DFT results

Calculations on AgCu3Cl4 (I-42m) (+1.6% biaxial strain in (001), no Poisson relaxation) with DFT (LDA) yield a softest optical mode frequency at q = 0 (negative if unstable) of 27.56 cm^-1. Calculations on antiperovskite Ca3SnO (Pm-3m) (+1.5% biaxial strain in the (111) plane, other dimensions held) with vdW-DF2 yield a softest optical mode frequency at q = 0 (negative if unstable) of 94.74 cm^-1. Calculations on Cd2Mg2SSe3 (P3m1) with DFT-PBEsol yield a softest optical mode frequency at q = 0 (negative if unstable) of 30.83 cm^-1. With hybrid DFT (HSE06), we obtain for ScNbMoGa (P4mm) a softest optical mode frequency at q = 0 (negative if unstable) of 103.1 cm^-1. With SevenNet-0 (machine-learned potential), we obtain for TlRh2CaGe (I4mm) (at 5 GPa) a softest optical mode frequency at q = 0 (negative if unstable) of 63.19 cm^-1. Calculations on In2AuZr (P4/mmm) with MACE-MPA-0 (machine-learned potential) yield a softest optical mode frequency at q = 0 (negative if unstable) of 48.13 cm^-1. Calculations on Sn2YLa (P4/mmm) with PET-OMat-S (machine-learned potential) yield a softest optical mode frequency at q = 0 (negative if unstable) of 59.49 cm^-1. With r2SCAN+rVV10, we obtain for Re3WS6Te2 (P3m1) a softest optical mode frequency at q = 0 (negative if unstable) of 13.87 cm^-1.